Within r²SCAN, IrBa3O6 [P2_1/c] is found to have a shear modulus μ of 37 GPa and a tensile modulus of 98 GPa. Ga9Fe2Ca [P6/mmm] was studied in r²SCAN, where its shear modulus μ equals 47.8 GPa, its tensile modulus equals 120 GPa, its ν equals 0.26, its mass per unit volume equals 6.42 g/cm^3, its bulk modulus equals 79.4 GPa and its universal elastic anisotropy index equals 0.26. Within r²SCAN, Cu3Si [P63/mmc] is found to have a shear modulus μ of 62.2 GPa, a tensile modulus of 166 GPa, a ν of 0.33, a mass per unit volume of 7.80 g/cm^3, a bulk modulus of 165 GPa and a universal elastic anisotropy index of 0.07. GaIr2LaP [P4/nmm] was studied in r²SCAN, where its shear modulus μ equals 54.1 GPa, its tensile modulus equals 147 GPa, its ν equals 0.36, its mass per unit volume equals 11.7 g/cm^3, its bulk modulus equals 171 GPa and its universal elastic anisotropy index equals 1.4. Within r²SCAN, Ti3Ba6Te2O18 [Immm] is found to have a shear modulus μ of 68 GPa and a tensile modulus of 171 GPa. Within r2SCAN+rVV10, SnLa6Te5 [C2/m] is found to have a shear modulus μ of 29.1 GPa, a tensile modulus of 74.8 GPa, a ν of 0.28, a mass per unit volume of 6.44 g/cm^3, a bulk modulus of 57.9 GPa and a universal elastic anisotropy index of 3.1. Sr3Al2HfO9 [P-3m1] was studied in r²SCAN, where its shear modulus μ equals 84.7 GPa, its tensile modulus equals 217 GPa, its ν equals 0.28, its mass per unit volume equals 5.94 g/cm^3, its bulk modulus equals 164 GPa and its universal elastic anisotropy index equals 0.04. Within r2SCAN+rVV10, Pd5Ca4P5 [Cmcm] is found to have a shear modulus μ of 43 GPa and a tensile modulus of 114 GPa. Within r²SCAN, Cr2VB4 [Immm] is found to have a shear modulus μ of 222 GPa, a tensile modulus of 501 GPa, a ν of 0.13, a mass per unit volume of 5.76 g/cm^3, a bulk modulus of 219 GPa and a universal elastic anisotropy index of 0.22. Within r²SCAN, RhDyGe [Pnma] is found to have a shear modulus μ of 59.2 GPa, a tensile modulus of 154 GPa, a ν of 0.30, a mass per unit volume of 10.1 g/cm^3, a bulk modulus of 129 GPa and a universal elastic anisotropy index of 0.39. Rb2SrCl4 [Pbam] was studied in r²SCAN, where its shear modulus μ equals 8 GPa and its tensile modulus equals 21 GPa. Zn2Ru2CaC [P4/mmm] was studied in r²SCAN, where its shear modulus μ equals 70.1 GPa, its tensile modulus equals 181 GPa, its ν equals 0.29, its mass per unit volume equals 6.99 g/cm^3, its bulk modulus equals 137 GPa and its universal elastic anisotropy index equals 0.82. NbCrScO6 [P-31c] was studied in r2SCAN+U, where its shear modulus μ equals 46.9 GPa, its tensile modulus equals 130 GPa, its ν equals 0.38, its mass per unit volume equals 4.76 g/cm^3, its bulk modulus equals 178 GPa and its universal elastic anisotropy index equals 7.8. Mg2GeSiN4 [Pc] was studied in r²SCAN, where its shear modulus μ equals 102 GPa and its tensile modulus equals 256 GPa. Within r²SCAN, Zn2Ca3P4 [C2/m] is found to have a shear modulus μ of 41.3 GPa, a tensile modulus of 102 GPa, a ν of 0.24, a mass per unit volume of 3.41 g/cm^3, a bulk modulus of 65.2 GPa and a universal elastic anisotropy index of 0.34. Within r²SCAN, Zn2Pd4ScY [R-3m] is found to have a shear modulus μ of 22.1 GPa, a tensile modulus of 61.8 GPa, a ν of 0.40, a mass per unit volume of 8.42 g/cm^3, a bulk modulus of 95.6 GPa and a universal elastic anisotropy index of 5.4. Within r²SCAN, GaZnAu2Mg [P3m1] is found to have a shear modulus μ of 31.8 GPa, a tensile modulus of 85.9 GPa, a ν of 0.35, a mass per unit volume of 10.1 g/cm^3, a bulk modulus of 92.9 GPa and a universal elastic anisotropy index of 1.2. Within r²SCAN, alpha-NiS is found to have a shear modulus μ of 51 GPa and a tensile modulus of 133 GPa. Within r2SCAN+rVV10, C16H26Cu2N4O12 [P-1] is found to have a shear modulus μ of 9.6 GPa, a tensile modulus of 24.7 GPa, a ν of 0.29, a mass per unit volume of 1.85 g/cm^3, a bulk modulus of 16.1 GPa and a universal elastic anisotropy index of 8.8. Pb3Mg5Ba2 [P-4m2] was studied in r²SCAN, where its shear modulus μ equals 22 GPa and its tensile modulus equals 53 GPa. NbIrTi6O16 [C2] was studied in r2SCAN+U, where its shear modulus μ equals 103 GPa and its tensile modulus equals 268 GPa. IrFe7O12 [R3] was studied in r2SCAN+U, where its shear modulus μ equals 83 GPa and its tensile modulus equals 221 GPa. Within r²SCAN, CaZnS2O8 [C2/m] is found to have a shear modulus μ of 36.8 GPa, a tensile modulus of 92.8 GPa, a ν of 0.26, a mass per unit volume of 3.34 g/cm^3, a bulk modulus of 60.8 GPa and a universal elastic anisotropy index of 0.69. Within r2SCAN+rVV10, VSe5 [C2] is found to have a shear modulus μ of 8 GPa and a tensile modulus of 22 GPa.